DFT results

Ag16Sn7RuTe8S16 [P1, no. 1] | r²SCAN+rVV10 | magnetic moment 0.00 μB per formula unit
Pu3Ga4Al5 [P4/mmm, no. 123] | r²SCAN | magnetic moment 0.00 μB per formula unit
La2Cu9Mn3As7 [Pm, no. 6] | GGA-PBE (remark: another spin order may be lower) | magnetic moment 4.6 μB per formula unit
Ag5CuBr12 [P-1, no. 2] | r²SCAN+U+rVV10 | magnetic moment 0.00 μB per formula unit
wurtzite-stannite Cu2ZnGeS4 [Pmn21] | r²SCAN+rVV10 | magnetic moment 0.00 μB per formula unit
YNpMg2Ni8 [R3m, no. 160] | r²SCAN | magnetic moment 2.39 μB per formula unit
MnPt4Zn3 [Pmmm, no. 47] | r²SCAN+rVV10 (remark: another spin order may be lower) | magnetic moment 4.60 μB per formula unit
NaB3O5 [Pnma] | r²SCAN+rVV10 | magnetic moment 0.00 μB per formula unit
Ba5Lu2Hf5O18 [P3] | HSE | magnetic moment 0.00 μB per formula unit
SrY3Ge4 [Pmmn] | r²SCAN | magnetic moment 0.00 μB per formula unit
NiFe2SiO6 [Pbca, no. 61] | r²SCAN+U | magnetic moment 2.0 μB per formula unit
La2CuGaAl6 [P4mm, no. 99] | r²SCAN | magnetic moment 0.00 μB per formula unit